monoclinic lanthanum tantalate (001)/cubic gallium antimonide (110) heterostructure by r²SCAN+rVV10 with HSE06 band edges → valence offset (film less substrate) -3.39 eV, conduction offset (film less substrate) 0.99 eV
tetragonal PZT 50/50 (110) [perovskite (100)]/cubic indium phosphide (100) heterostructure by r²SCAN+rVV10 with HSE06 band edges → valence offset (film less substrate) -1.04 eV
α-BiNbO₄ (010)/silica (101) [P4₁2₁2] heterostructure by r²SCAN+rVV10 with HSE06 band edges → valence offset (film less substrate) 2.22 eV, conduction offset (film less substrate) -1.20 eV
antiperovskite K₃OI (100)/cubic strontium oxide (100) heterostructure by r²SCAN+rVV10 with HSE06 band edges → valence offset (film less substrate) 1.09 eV, conduction offset (film less substrate) -1.33 eV
P-31m CdAs2O6(10-11) on P42/mnm SnO2(100), fit 2 by r²SCAN+rVV10 with HSE06 band edges → valence offset (film less substrate) 0.125 eV, conduction offset (film less substrate) 1.49 eV
Fm-3m BaO(100) on I-42d CuAlSe2(101) by r²SCAN+rVV10 with HSE06 band edges → valence offset (film less substrate) 0.447 eV, conduction offset (film less substrate) 1.36 eV
hexagonal cadmium selenide (11-20)/tetragonal zirconia (001) heterostructure by r²SCAN+rVV10 with HSE06 band edges → valence offset (film less substrate) 2.39 eV, conduction offset (film less substrate) -1.84 eV
Fm-3m NaCl(100) on Pm-3m SrTiO3(100) by r²SCAN+rVV10 with HSE06 band edges → valence offset (film less substrate) -0.109 eV, conduction offset (film less substrate) 3.24 eV
R-3m Ba2NF(10-14) on Pnma SrHfO3(101) by r²SCAN+rVV10 with HSE06 band edges → valence offset (film less substrate) 2.28 eV, conduction offset (film less substrate) -1.62 eV
cubic CsHgF₃ (100)/cubic magnesium sulfide (100) heterostructure by r²SCAN+rVV10 with HSE06 band edges → valence offset (film less substrate) -1.30 eV, conduction offset (film less substrate) -2.80 eV
tetragonal CdZnTe₂ (001) [zincblende (100)]/cubic zinc diselenide (100) heterostructure by r²SCAN+rVV10 with HSE06 band edges → valence offset (film less substrate) 0.22 eV, conduction offset (film less substrate) 0.10 eV
rhombohedral alumina (01-12)/tetragonal barium peroxide (110) heterostructure by r²SCAN+rVV10 with HSE06 band edges → valence offset (film less substrate) -1.06 eV, conduction offset (film less substrate) 3.28 eV